Crystal; Symmetry; Theory; Meta-GGA (r2SCAN) adsorption energy for *F [eV]
trigonal Ti6O; No. 163; r2SCAN; -3.071